Within DFT-PBEsol, orthorhombic Pb2MoZrHf2 [#71] is found to have a unit cell volume (Z = 2) of 260.2 Å³ and a volume per atom of 21.69 Å³. tetragonal Si3Ge2Sn [#119] was studied in DFT-HSE06, where its unit cell volume equals 277.3 Å³ and its number of formula units Z equals 2. Within DFT-PBEsol, rhombohedral Pt2NiCo4Ru [#166] is found to have a unit cell volume (hexagonal axes) of 293.6 Å³ and a number of formula units Z of 3. tetragonal In4CN2O [#121] was studied in DFT-HSE06, where its unit cell volume equals 254.1 Å³, its number of atoms in the cell equals 16 and its volume per atom equals 15.88 Å³. Within PET-OMat-S (machine-learned potential), hexagonal Li3As [#191] is found to have a unit cell volume of 86.85 Å³ and a number of atoms in the cell of 4. orthorhombic Ga4PSb3 [#25] was studied in DFT-r2SCAN, where its unit cell volume equals 211.8 Å³ and its number of formula units Z equals 1. monoclinic Pd4Co3 [#12] was studied in DFT-r2SCAN, where its unit cell volume (14 atoms) equals 189.3 Å³ and its volume per atom equals 13.52 Å³. Within DFT-PBEsol, CeHfN2 [P4/mmm] is found to have a unit cell volume (4 atoms) of 53.57 Å³ and a volume per atom of 13.39 Å³. cubic Cr4MnCuSe8 [#216] was studied in DFT-r2SCAN, where its unit cell volume (Z = 4) equals 1163 Å³ and its volume per atom equals 20.76 Å³. Heusler InHfPd2 was studied in rev-vdW-DF2, where its unit cell volume equals 280.6 Å³ and its number of atoms in the cell equals 16. Within EAM (force field), TiTaPt2Cu4 [Pmm2] is found to have a unit cell volume (8 atoms) of 107.7 Å³. cubic BaB6 [#221] was studied in PET-OMat-S (machine-learned potential), where its unit cell volume (7 atoms) equals 78.15 Å³. Within r²SCAN+rVV10, orthorhombic IrYTe4 [#62] is found to have a unit cell volume of 692.2 Å³ and a number of formula units Z of 4. cubic Mo2Ta [#227] was studied in DFT-PBEsol, where its unit cell volume (24 atoms) equals 399.6 Å³ and its volume per atom equals 16.65 Å³. rhombohedral V4Ge3Sn [#160] was studied in DFT-HSE06, where its unit cell volume (hexagonal axes) equals 429.7 Å³ and its number of formula units Z equals 3. hexagonal Ru3Mn [#194] was studied in DFT-r2SCAN, where its unit cell volume (Z = 2) equals 107.8 Å³ and its volume per atom equals 13.47 Å³. α-Ta2C [P-3m1] was studied in PET-MAD-S 1.6 (machine-learned potential), where its unit cell volume (3 atoms) equals 41.47 Å³. Within optB86b-vdW, trigonal BAlPSb [#156] is found to have a unit cell volume of 78.58 Å³ and a number of formula units Z of 1. tetragonal SnMgCs2S4 [#121] was studied in r²SCAN+rVV10, where its unit cell volume (Z = 2) equals 469.4 Å³. monoclinic Au2K2RbCsP2 [#6] was studied in PET-OMat-S (machine-learned potential), where its unit cell volume equals 258.2 Å³, its number of formula units Z equals 1 and its volume per atom equals 32.27 Å³. hexagonal TiK2H6 [#189] was studied in DFT-PBEsol, where its unit cell volume (9 atoms) equals 100.2 Å³. Li2MoO4 [Fd-3m] was studied in DFT-PBEsol, where its unit cell volume (56 atoms) equals 590.6 Å³. orthorhombic IrLa3Si2 [#62] was studied in DFT-r2SCAN, where its unit cell volume (Z = 4) equals 627.8 Å³. monoclinic Cr3Fe2Li5O10 [#12] was studied in DFT-PBE, where its unit cell volume (40 atoms) equals 352.4 Å³.